DFT results

1. LaOCl(001)/WSe<sub>2</sub> monolayer junction: r2SCAN+rVV10 (remark: an idealized interface; this method failed its lab check) clamped-ion interfacial 1/C 12.5 m²/F, frozen-ion interfacial contribution to the equivalent oxide thickness 4.3 Å
2. trigonal Si<sub>3</sub>N<sub>4</sub>(10-10)/FeCo(110) junction: r2SCAN+rVV10 (remark: an idealized interface; this method failed its lab check) clamped-ion interfacial 1/C -1.7 m²/F, frozen-ion interfacial contribution to the equivalent oxide thickness -0.6 Å